{"formula": "BaMgSn2", "sg": "Pnma", "xc": "r²SCAN", "conventional cell volume [Å³]": 508.8, "number of formula units Z": 4, "volume per atom [Å³]": 31.80}
{"formula": "MgTl2SiSe4", "sg": "I-42m, No. 121", "xc": "SCAN+rVV10", "conventional cell volume [Å³]": 420.6, "number of formula units Z": 2}
{"formula": "CoPdZn10", "sg": "C2/m, No. 12", "xc": "GGA-PBEsol", "conventional cell volume (Z = 2) [Å³]": 318.2, "volume per atom [Å³]": 13.26}
{"formula": "Ag2MgSiO4", "sg": "Pc, No. 7", "xc": "r²SCAN+rVV10", "conventional cell volume (16 atoms) [Å³]": 205.4}
{"formula": "tetragonal BaC2", "sg": "I4/mmm", "xc": "GGA-PBEsol", "conventional cell volume [Å³]": 133.6, "number of formula units Z": 2}
{"formula": "SrTb2Se4", "sg": "Pnma, No. 62", "xc": "HSE", "conventional cell volume [Å³]": 785.1, "number of formula units Z": 4}
{"formula": "Sm3Ni6Sb5", "sg": "Pmmn, No. 59", "xc": "r²SCAN+rVV10", "conventional cell volume [Å³]": 526.4, "number of formula units Z": 2, "volume per atom [Å³]": 18.80}
{"formula": "Nd5Ir2Pb", "sg": "I4/mcm", "xc": "r²SCAN", "conventional cell volume [Å³]": 902.4, "number of atoms in the cell": 32}
{"formula": "La4N2S3", "sg": "Pnnm, No. 58", "xc": "GGA-PBE", "conventional cell volume (18 atoms) [Å³]": 433.1}
{"formula": "VGeSi", "sg": "Fdd2, No. 43", "xc": "MACE-MPA-0 (machine-learned potential)", "conventional cell volume (24 atoms) [Å³]": 324.6}
{"formula": "Be49C17N10", "sg": "F-43m", "xc": "r²SCAN", "conventional cell volume [Å³]": 2049, "number of atoms in the cell": 304}
{"formula": "Eu11Zn6Sb12", "sg": "C2/m, No. 12", "xc": "r²SCAN+rVV10", "conventional cell volume [Å³]": 1652, "number of formula units Z": 2}
{"formula": "AlIn3N2P2", "sg": "Cm, No. 8", "xc": "PET-OMat-S (machine-learned potential)", "conventional cell volume [Å³]": 612.5, "number of formula units Z": 4}
{"formula": "TiSn2SiO8", "sg": "P3m1, No. 156", "xc": "GGA-PBEsol", "conventional cell volume (Z = 1) [Å³]": 291.9}
{"formula": "SrCuAs2", "sg": "P4/nmm, No. 129", "xc": "GGA-PBE", "conventional cell volume (Z = 2) [Å³]": 176.6}
{"formula": "CsSc2Cl7", "sg": "P21/m, No. 11", "xc": "r²SCAN+rVV10", "conventional cell volume [Å³]": 552.6, "number of atoms in the cell": 20}